monoclinic Ca₂Mg₃Ag₂ intermetallic [C2/m, No. 12] by r2SCAN -> free-carrier plasma frequency 4.98 eV, Fermi-surface rms average of v_F 7.18 ×10⁵ m/s, electrical resistivity times electron MFP 15.2 ×10⁻¹⁶ Ω m², smallest intraband plasma frequency 4.08 eV, largest principal plasma frequency 5.84 eV, ρλ along the most favorable axis 11.8 ×10⁻¹⁶ Ω m²
C12H12Br2CdN2 [C2/c] by r2SCAN+rVV10 -> 2p-projected electron count per N site in the occupied bands 3.5, band center ε_2p − E_VBM of occupied N states -4.01 eV, 1s-projected electron count per H site in the occupied bands 0.7, band center ε_1s − E_VBM of occupied H states -5.22 eV, 4d-projected electron count per Cd site in the occupied bands 10, band center ε_4d − E_VBM of occupied Cd states -6.52 eV
monoclinic rubidium barium niobium sulfide RbBaNbS₄ [P2₁/m, No. 11] by r2SCAN+rVV10 -> average net Bader charge per Rb atom 0.84 e, average net Bader charge per Ba atom 1.50 e, average net Bader charge per Nb atom 1.90 e, average net Bader charge per S atom -1.06 e
rhombohedral niobium ruthenium germanide Nb₂Ru₃Ge₂ [R3m, No. 160], T = 600 K by r2SCAN -> ω at 50% κ_ph accumulation (100 nm grains) 111 1/cm, ω at 90% κ_ph accumulation (100 nm grains) 207 1/cm